Calculated properties

Compound  Space group  Theory  Result
trigonal HfAgCsBr6  P-31c  r2SCAN+rVV10  minimum Hf–Br interatomic distance 2.62 Å; minimum Ag–Br interatomic distance 2.85 Å; minimum Cs–Br interatomic distance 3.56 Å
orthorhombic Al2EuS4  Cccm  r²SCAN  minimum Al–S interatomic distance 2.24 Å; minimum Eu–S interatomic distance 3.09 Å
tetragonal Al4NiThSi2  P4/mmm  r²SCAN  minimum Ni–Al interatomic distance 2.42 Å; first-neighbor distance r(Si–Si) 2.49 Å; minimum Th–Si interatomic distance 3.12 Å
triclinic WBa3O6  P1  r²SCAN  minimum W–O interatomic distance 1.85 Å; minimum Ba–O interatomic distance 2.50 Å
Sr3Al3Ge2  Cmcm  r²SCAN  first-neighbor distance r(Al–Al) 2.50 Å; minimum Al–Ge interatomic distance 2.53 Å; minimum Sr–Al interatomic distance 3.25 Å; minimum Sr–Ge interatomic distance 3.28 Å
SrNi2Al9  I41/amd  r²SCAN  minimum Ni–Al interatomic distance 2.53 Å; first-neighbor distance r(Al–Al) 2.61 Å; minimum Sr–Al interatomic distance 3.32 Å
orthorhombic Ru2CaSb3  Cmcm  r²SCAN  minimum Ru–Sb interatomic distance 2.61 Å; minimum Ca–Sb interatomic distance 3.13 Å
Nb5Ru4Si4  I4/m  r²SCAN  minimum Ru–Si interatomic distance 2.41 Å; minimum Nb–Si interatomic distance 2.64 Å
hexagonal CdPdSm  P-62m  r²SCAN  minimum Pd–Cd interatomic distance 2.77 Å; minimum Sm–Pd interatomic distance 3.05 Å
tetragonal In3IBr2  I4/mmm  r2SCAN+rVV10  minimum In–Br interatomic distance 3.27 Å; minimum In–I interatomic distance 3.34 Å
hexagonal Ta2HfB6  P6/mmm  r²SCAN  first-neighbor distance r(B–B) 1.78 Å; minimum Ta–B interatomic distance 2.45 Å; minimum Hf–B interatomic distance 2.46 Å
tetragonal CrCu2YSr2O8  P4/mmm  r2SCAN+U  minimum Cr–O interatomic distance 1.79 Å; minimum Cu–O interatomic distance 1.92 Å; minimum Y–O interatomic distance 2.39 Å; minimum Sr–O interatomic distance 2.71 Å
tetragonal Ga3Ir2Ni  P4/mmm  r²SCAN  minimum Ni–Ga interatomic distance 2.51 Å; minimum Ir–Ga interatomic distance 2.61 Å
orthorhombic AlCa2F7  Pnma  r²SCAN  minimum Al–F interatomic distance 1.78 Å; minimum Ca–F interatomic distance 2.24 Å
orthorhombic CuLa3O6  Cmc21  r²SCAN  minimum Cu–O interatomic distance 1.88 Å; minimum La–O interatomic distance 2.34 Å
orthorhombic Al5Ag5Ca2  Amm2  r²SCAN  minimum Ag–Al interatomic distance 2.57 Å; minimum Ca–Ag interatomic distance 3.25 Å; minimum Ca–Al interatomic distance 3.26 Å
Y3Au4Al4  Immm  r²SCAN  minimum Au–Al interatomic distance 2.56 Å; minimum Y–Au interatomic distance 3.13 Å
orthorhombic ZrSbSe  Immm  r²SCAN  minimum Zr–Se interatomic distance 2.73 Å; first-neighbor distance r(Sb–Sb) 2.75 Å
monoclinic RuSi  C2/m  r²SCAN  minimum Ru–Si interatomic distance 2.43 Å
Y11Mn12C18  I-43m  r²SCAN  first-neighbor distance r(C–C) 1.40 Å; minimum Mn–C interatomic distance 1.86 Å; minimum Y–C interatomic distance 2.52 Å; minimum Y–Mn interatomic distance 2.98 Å
triclinic C12H16ClN3O2S  P-1  r2SCAN+rVV10  minimum C–Cl interatomic distance 1.73 Å; minimum C–S interatomic distance 1.74 Å
orthorhombic Al6Mn6Zr  Imm2  r²SCAN  first-neighbor distance r(Mn–Mn) 2.48 Å; minimum Mn–Al interatomic distance 2.57 Å; minimum Zr–Al interatomic distance 2.95 Å
orthorhombic BaTl2I4  Cmmm  r2SCAN+rVV10  minimum Ba–I interatomic distance 3.44 Å; minimum Tl–I interatomic distance 3.47 Å
Ba2Ag4GeBi3  P-4m2  r2SCAN+rVV10  minimum Ag–Bi interatomic distance 2.81 Å; minimum Ag–Ge interatomic distance 2.81 Å; minimum Ba–Bi interatomic distance 3.67 Å